Simulation summary

Compound & Symmetry & Case & Method & Remark & Result \\
\hline
AlCu$_{2}$Sr & No. 194 & - & PET-OMat-S (machine-learned potential) & - & mean atomic volume 21.5 Å³/atom \\
Eu$_{2}$H$_{6}$Ru & No. 225 & - & r2SCAN meta-GGA & - & volumetric mass density 6.57 g/cm3; energy relative to competing phases -213 meV per atom; cohesive energy 3.43 eV atom⁻¹ \\
Cd$_{2}$HgSe$_{4}$Zn & No. 121 & - & r2SCAN+rVV10 & - & mean atomic volume 26.9 Å³/atom \\
AsHgO$_{6}$Pt & No. 163 & - & HSE06 hybrid DFT & - & computed single-spin-channel band gap 2.98 eV \\
Fe$_{2}$MnRh$_{3}$ & No. 123 & - & r2SCAN meta-GGA & - & N(E$_{F}$) 0.22 per eV per atom \\
GeY$_{2}$Zn$_{3}$ & No. 25 & - & r2SCAN meta-GGA & - & position of the reflectivity dip 430 nm; reflectivity at the bottom of the spectral dip 32 % \\
Fe2NiGaN & P4/mmm & - & r2SCAN meta-GGA & - & maximum spin moment within an atomic sphere 2.26 Bohr magnetons; mean spin-splitting energy over the uppermost 1 eV of the occupied bands 0.199 eV; mean spin-splitting energy over the first 1 eV of the unoccupied bands 0.33 eV; highest degree of spin polarisation of an electric current 24 %; energy by which the best altermagnetic configuration is favored over the best non-altermagnetic one 52 meV per magnetic atom \\
AgBaF$_{7}$Zr & No. 62 & - & r2SCAN + SOC & - & r2SCAN band gap with spin-orbit coupling 3.91 eV \\
La3Rh2Ge7 & Cmmm & - & r2SCAN meta-GGA & - & imaginary part of the dielectric constant due to interband transitions at 0.5 eV 59; imaginary part of the dielectric constant due to interband transitions at 0.75 eV 38; imaginary part of the dielectric constant due to interband transitions at 1 eV 31; imaginary part of the dielectric constant due to interband transitions at 1.25 eV 23; imaginary part of the dielectric constant due to interband transitions at 1.5 eV 25; imaginary part of the dielectric constant due to interband transitions at 2 eV 21 \\
CaCu5-type YCo$_{5}$(0001)/β-Mg$_{2}$Si(111) & - & - & r2SCAN+rVV10 with HSE06 band edges & this method failed a lab check: a barrier's change between two metals on one substrate & electron Schottky barrier 0.114 eV; hole Schottky barrier 0.424 eV \\
C$_{2}$SeSnTi$_{4}$ & No. 187 & - & PET-OMat-S (machine-learned potential) & - & bulk modulus 143 GPa \\
Ag$_{2}$Mo$_{2}$NbTe$_{6}$ & No. 12 & gap: HSE06, wavelength: 340, period: 92, width: 28, height: 140 & r2SCAN+rVV10, with independent particles & - & index of refraction of the film at 340 nm 3.50; 340 nm k value of the film 2.33 \\